{"formula": "Mo3Pt5", "sg": "Pbam", "xc": "r2SCAN+D3(BJ)", "unit-cell volume [Å³]": 240.4, "number of atoms in the cell": 16, "volume per atom [Å³]": 15.02}
{"formula": "MgZn4S5", "sg": "R3m", "xc": "LDA", "cell volume (hexagonal axes) [Å³]": 590.3, "number of formula units Z": 3}
{"formula": "Pt3S4O2", "sg": "R3", "xc": "SevenNet-0+D3(BJ) (machine-learned potential)", "unit cell volume (hexagonal axes) [Å³]": 423.6, "number of atoms in the cell": 27}
{"formula": "MgTaIrZn", "sg": "F-43m", "xc": "optB88-vdW", "conventional cell volume [Å³]": 253.0, "number of atoms in the cell": 16}
{"formula": "Y4SbO4Cl", "sg": "C2/m", "xc": "SevenNet-l3i5 (machine-learned potential)", "conventional cell volume [Å³]": 382.1, "number of formula units Z": 2}
{"formula": "YScGe2", "sg": "Pm", "xc": "r2SCAN+SOC", "volume of the unit cell [Å³]": 83.92, "number of atoms in the cell": 4, "volume per atom [Å³]": 20.98}
{"formula": "Pt4Ge3Si3", "sg": "Pm", "xc": "GGA-PBEsol", "cell volume V (20 atoms) [Å³]": 331.6}
{"formula": "LaMgSi", "sg": "I4/mmm", "xc": "r²SCAN", "cell volume V [Å³]": 298.8, "number of atoms in the cell": 12, "volume per atom [Å³]": 24.90}
{"formula": "La2RhPt3Sn4", "sg": "P-4m2", "xc": "PET-OMAD-S (machine-learned potential)", "cell volume V [Å³]": 219.5, "number of atoms in the cell": 10, "volume per atom [Å³]": 21.95}
{"formula": "YLuS3", "sg": "Cmcm", "xc": "HSE06", "cell volume [Å³]": 440.2, "number of formula units Z": 4}
{"formula": "Na4BaP2", "sg": "R-3m", "xc": "LAK", "cell volume (hexagonal axes, Z = 3) [Å³]": 527.9}
{"formula": "Pd2AuIn", "sg": "Fm-3m", "xc": "LAK", "cell volume V (16 atoms) [Å³]": 290.5}
{"formula": "cubic BaCl2", "xc": "PET-OMAD-S (machine-learned potential)", "cell volume V [Å³]": 380.6, "number of atoms in the cell": 12, "volume per atom [Å³]": 31.72}
{"formula": "YBr3", "sg": "R-3", "xc": "HSE06+D3", "unit-cell volume (hexagonal axes, Z = 6) [Å³]": 873.7}
{"formula": "Al2Se3", "sg": "P6_1", "xc": "PET-OMat-S (machine-learned potential)", "cell volume V [Å³]": 770.4, "number of atoms in the cell": 30}
{"formula": "V2Nb2CN", "sg": "P3m1", "xc": "optB86b-vdW", "volume of the conventional unit cell [Å³]": 74.14, "number of atoms in the cell": 6}